DFT results

formula; space group; theory; remark; magnetic moment per formula unit [μB]
CCr2Ge2La; P4/mmm; GGA-PBEsol; "doubtful; another spin order may be lower"; 1.03
CaSb2Te4; R-3m; HSEsol; -; 0.00
MnSiSm; P4/nmm; GGA-PBEsol; other calculations of this phase find no net moment; 7.86
Cs2Co2PtTe6; P21/c; GGA-PBEsol; -; 0.00
AcNiZn2; Pnma; r²SCAN; -; 0.00
GaN3Sr3; P6_3/m; GGA-PBE; -; 0.00
Co4PtSc; F-43m; r²SCAN; another spin order may be lower; 6.90
VAu; P4/nmm; AM05; -; 0.49
Co3Hf2Zr; Cmmm; r²SCAN; -; 2.92
Bi3Mg4Rb; P4/mmm; r2SCAN+rVV10; -; 0.00
Ti2PbC; P63/mmc; r2SCAN+rVV10; -; 0.00
ScNi2B; Pnma; r²SCAN; -; 0.00